Calculated properties

compound	space group	theory	remark	result
Zn2Co6Sm3	Im-3m	PBE	-	unit cell volume (Z = 4) 724.2 Å³
EuSe2	P4/nmm	PET-OMat-S (machine-learned potential)	-	unit cell volume (Z = 2) 150.0 Å³
MgTe	Fm-3m	r²SCAN	-	unit cell volume (Z = 4) 210.6 Å³
L10 GaNi2Fe	I4/mmm	PET-OMat-S (machine-learned potential)	-	unit cell volume (8 atoms) 93.86 Å³; volume per atom 11.73 Å³
CrCoRh4Ga2	P4/mmm	r²SCAN	-	unit cell volume (8 atoms) 106.4 Å³
HfSSe	P2/m	PBE+D3(BJ)	-	unit cell volume (Z = 2) 137.6 Å³
AuK3O2	P41212	r²SCAN	-	unit cell volume 1024 Å³; number of formula units Z 8
Ni8Co3Fe	P-31m	HSE06	doubtful: the cell isn't fully relaxed	unit cell volume 136.2 Å³; number of formula units Z 1
Dy2O2CN2	P-3m1	r²SCAN	-	unit cell volume (7 atoms) 96.95 Å³
IrGa6TeSe	P-62c	r²SCAN	-	unit cell volume (18 atoms) 363.8 Å³
Sn3MgSr	I-4m2	revTPSS	-	unit cell volume (10 atoms) 291.3 Å³
Pd6CuSb	C2/m	r²SCAN	-	unit cell volume 242.6 Å³; number of atoms in the cell 16
MoW	Fd-3m	OFR2	-	unit cell volume (16 atoms) 249.8 Å³; volume per atom 15.61 Å³
CdPt4Sc	F-43m	r²SCAN	-	unit cell volume (Z = 4) 417.1 Å³
Ta3Ru3GeSi2	P-62m	r²SCAN	-	unit cell volume (Z = 1) 133.7 Å³
CuCo2	P-3m1	EAM (force field)	-	unit cell volume 136.5 Å³; number of formula units Z 4
Ga3Te	R-3m	r2SCAN+rVV10	-	unit cell volume (hexagonal axes, Z = 3) 264.4 Å³; volume per atom 22.03 Å³
NpBa2O5	C2/c	r²SCAN	-	unit cell volume 576.6 Å³; number of atoms in the cell 32
Nb5Te4	I4/m	r2SCAN+rVV10	-	unit cell volume 393.3 Å³; number of formula units Z 2
InBiPb2S5	Cmc21	HSE06	-	unit cell volume 926.6 Å³; number of formula units Z 4
Sc3CoSi2	Pnma	r²SCAN	-	unit cell volume (Z = 4) 426.0 Å³
Al3Cu2CoZrLi2	Amm2	HSE06	-	unit cell volume (18 atoms) 264.3 Å³
AlGa4PSb4	R3m	AM05	-	unit cell volume (hexagonal axes) 814.6 Å³; number of formula units Z 3; volume per atom 27.15 Å³
AgSbN2F6	P-1	r²SCAN	-	unit cell volume 159.0 Å³; number of atoms in the cell 10
Ni2YBaP2	P-3m1	r²SCAN	-	unit cell volume (6 atoms) 115.7 Å³; volume per atom 19.28 Å³
Ba2PN3	Cmce	r²SCAN	-	unit cell volume (Z = 8) 804.0 Å³
AlCu2	Cmcm	r²SCAN	-	unit cell volume 147.7 Å³; number of atoms in the cell 12
Ag2CuCoCa4N2	I4/mmm	HSE06	-	unit cell volume (Z = 2) 379.5 Å³
RhMo3	Fm-3m	PET-OMat-S (machine-learned potential)	-	unit cell volume 247.6 Å³; number of formula units Z 4
hcp Au	P63/mmc	SevenNet-l3i5 (machine-learned potential)	-	unit cell volume 36.36 Å³; number of atoms in the cell 2; volume per atom 18.18 Å³
C18H16S2	P21/c	HSE06+D3(BJ)	-	unit cell volume (Z = 2) 709.6 Å³; volume per atom 9.856 Å³
Pt3Co3WTi	P-4m2	EAM (force field)	-	unit cell volume (Z = 1) 112.6 Å³